{"formula": "Hf5 Sc1", "sg": "P-62m", "xc": "DFT (r2SCAN)", "magnetic moment [μB/atom]": 0.00}
{"formula": "Bi1 N1 Sr2 Zn1", "sg": "P4/mmm", "xc": "DFT (r2SCAN)", "mean Bader basin volume (Sr) [Å³]": 19.2, "mean Bader basin volume (Zn) [Å³]": 18.5, "mean Bader basin volume (Bi) [Å³]": 46.4, "mean Bader basin volume (N) [Å³]": 17.7}